N12 predicts that Ga substituting for B in AlB2-type VB2 (P6/mmm) (1 in 16) has a substitution energy of 4.33 eV.
r2SCAN shifted to the HSE06 gap predicts that Li₂CuInF₈ (No. 65) has a refractive index at long wavelengths of 1.57, an electronic permittivity of 2.48, a refractive index at 589 nm of 1.61, a birefringence at long wavelengths of 0.089, a birefringence at 589 nm of 0.108 and a Abbe number of 22.
r2SCAN+U predicts that GeVO₄ (No. 82) has an electrons per atom (filled shells, Ge 4s) of 0.5, a band centre from the valence band top (filled shells, Ge 4s) of -9.19 eV, an electrons per atom (filled shells, Ge 4p) of 0.9, a band centre from the valence band top (filled shells, Ge 4p) of -6.24 eV, an electrons per atom (filled shells, V 3d) of 3.0 and a band centre from the valence band top (filled shells, V 3d) of -4.21 eV.
DFT-r2SCAN gives Y₂PdGa₂ (No. 12) a computed band gap of 0.00 eV.